| crystal | symmetry | method | remark | result |
|---|---|---|---|---|
| CuGa3P2Te2 | No. 115 | r²SCAN | - | conventional cell volume (8 atoms) 188.4 Å³; volume per atom 23.56 Å³ |
| Ba2SnTiO6 | No. 38 | rigid-ion Morse (force field) | doubtful | conventional cell volume 268.8 Å³; number of formula units Z 2 |
| Rb2NbCl6 | No. 225 | BEEF-vdW | - | conventional cell volume 1109 Å³; number of atoms in the cell 36; volume per atom 30.80 Å³ |
| SnGeSe2 | No. 8 | PET-OMat-S (machine-learned potential) | - | conventional cell volume (8 atoms) 209.2 Å³; volume per atom 26.15 Å³ |
| Ca9Ge2S8 | No. 11 | r²SCAN | - | conventional cell volume 1773 Å³; number of formula units Z 4; volume per atom 23.33 Å³ |
| Ru4C2SSe | P-6m2 | vdW-DF2 | - | conventional cell volume (8 atoms) 114.6 Å³ |
| CoHf3O4F6 | No. 225 | PBE+U | - | conventional cell volume (Z = 8) 1235 Å³; volume per atom 11.03 Å³ |
| V2CuCS2 | P3m1 | HSE | - | conventional cell volume 75.29 Å³; number of atoms in the cell 6 |
| Ti2Ni2RhIrAl2 | No. 115 | r²SCAN | - | conventional cell volume (8 atoms) 107.8 Å³ |
| TaCOF7 | No. 8 | rev-vdW-DF2 | - | conventional cell volume (Z = 2) 297.4 Å³ |
| KBaHgS2F | Pmmn | r²SCAN+rVV10 | - | conventional cell volume 292.8 Å³; number of atoms in the cell 12 |
| NbMo2 | No. 164 | PET-MAD-S 1.6 (machine-learned potential) | - | conventional cell volume 51.00 Å³; number of atoms in the cell 3 |
| TlBiF6 | No. 166 | MS0 | - | conventional cell volume (hexagonal axes) 422.7 Å³; number of atoms in the cell 24 |
| HfGe2TiO8 | No. 25 | PET-OMat-S+D3(BJ) (machine-learned potential) | - | conventional cell volume 134.9 Å³; number of formula units Z 1; volume per atom 11.24 Å³ |
| LiYbW2O8 | P2/c | PBE0 | - | conventional cell volume 289.2 Å³; number of atoms in the cell 24 |
| orthorhombic perovskite CdHfO3 | - | r²SCAN | - | conventional cell volume (Z = 4) 248.8 Å³ |
| B3Al3As2Sb4 | No. 156 | GGA-PBEsol | - | conventional cell volume (Z = 1) 258.9 Å³; volume per atom 21.57 Å³ |
| K2Se | Pnma | r²SCAN+rVV10 | - | conventional cell volume (Z = 4) 398.0 Å³; volume per atom 33.17 Å³ |
| Mo2Pt4NiSi5 | No. 6 | r²SCAN | - | conventional cell volume (Z = 1) 175.9 Å³ |
| NaTaO2 | No. 194 | AM05 | - | conventional cell volume 86.45 Å³; number of formula units Z 2; volume per atom 10.81 Å³ |
| Ta4ZnGeC2 | No. 187 | r²SCAN | - | conventional cell volume (8 atoms) 113.6 Å³; volume per atom 14.20 Å³ |
| Pt3S8 | No. 148 | GFN1-xTB (tight binding) | - | conventional cell volume (hexagonal axes) 592.3 Å³; number of atoms in the cell 33 |
| Sr2TiRuO6 | No. 123 | MACE-MPA-0 (machine-learned potential) | - | conventional cell volume (10 atoms) 124.5 Å³ |
| Sr32Ge7RuN32 | No. 5 | r²SCANh | - | conventional cell volume (Z = 2) 2605 Å³ |
| Ca2ErRuO6 | P21/c | r²SCAN | - | conventional cell volume 251.2 Å³; number of atoms in the cell 20; volume per atom 12.56 Å³ |
| MnS2 | Pnnm | GGA-PBE | - | conventional cell volume 85.05 Å³; number of formula units Z 2; volume per atom 14.18 Å³ |
| PtHg2 | P4/mmm | PET-OMAD-S (machine-learned potential) | - | conventional cell volume 65.08 Å³; number of atoms in the cell 3; volume per atom 21.69 Å³ |
| BaV2O5(SeO3) | No. 62 | revPBE+D3 | - | conventional cell volume 687.8 Å³; number of formula units Z 4 |
| MgZn4S4Se | No. 160 | PW91 | - | conventional cell volume (hexagonal axes) 652.6 Å³; number of atoms in the cell 30 |
| Zr2Au4Mg3 | No. 164 | HSE | - | conventional cell volume 172.3 Å³; number of formula units Z 1 |
| BaTa2O6 | No. 193 | r²SCAN | - | conventional cell volume (18 atoms) 281.5 Å³ |
| Ra4Mg4SbP3H4 | No. 156 | PET-MAD-S 1.6 (machine-learned potential) | - | conventional cell volume 394.2 Å³; number of atoms in the cell 16 |